DFT results

CaAgZn10 (Pmmm) by r2SCAN meta-GGA -> absorption of a small sphere in water (400 to 700 nm) 12 μm²/μm³, absorption of a small sphere in water (700 to 1350 nm) 3.5 μm²/μm³
HfO2(−111) (baddeleyite structure)–Rh(111) interface by r2SCAN+rVV10 (remark: this method failed a lab check: a work of adhesion's change between two substrates) -> work of separation 1.47 J/m², work of adhesion (at most twice the metal's surface energy) 1.47 J/m², contact angle 117 degrees
Heusler Co2MnSb (Fm-3m) by r2SCAN meta-GGA -> shear modulus 89 GPa, Young's modulus 230 GPa
MnSnMoO6 (P42nm) by HSE06 hybrid DFT -> sizes of the largest moments within atomic spheres (Mn) 3.44 μB, sizes of the largest moments within atomic spheres (Mo) 0.53 μB
Dy3CuSiS7 (P63) by HSE06 hybrid DFT -> electronic permittivity 6.52, refractive index 2.55, birefringence 0.049, reflectance below the gap 0.191, electronic polarisability 37.1 Å³ per formula unit
KGdP2O7·2H2O (P21/c) by r2SCAN meta-GGA -> electron density of states mass 39 m_e, effective density of conduction states at 300 K 6.2e+21 per cm³, distance to the next conduction band of its spin 0.00 eV, distance to the conduction bottom of the other spin 0.61 eV, hole mass 31 m_e, hole density of states mass 11 m_e
orthorhombic FeAlO3 by r2SCAN+U -> highest phonon frequency 847 cm-1, highest longitudinal phonon frequency at gamma 837 cm-1, mean phonon frequency 430 cm-1, Debye temperature of the mean phonon frequency 825 K, widest phonon gap 0 cm-1, zero point energy 80.0 meV/atom
HgRh2S4 (Fd-3m) by r2SCAN meta-GGA -> volume 19.0 Å³/atom
LiSr3CeMgCd4As7 (R3m) by r2SCAN meta-GGA -> volume 25.4 Å³/atom
AgRhF7 (Pnma) by r2SCAN meta-GGA -> energy of formation -1.49 eV/atom
FrBiPo2 (R-3m) by r2SCAN+rVV10 -> energy above hull 0.0 meV/atom, density 8.02 g/cm³, formation energy with spin-orbit coupling -0.457 eV/atom
ZrMo2S8 (P-3m1) by PET-OMAD-S+D3(BJ) (machine-learned potential) -> lowest optical phonon at the zone centre (negative if imaginary) 33.52 cm⁻¹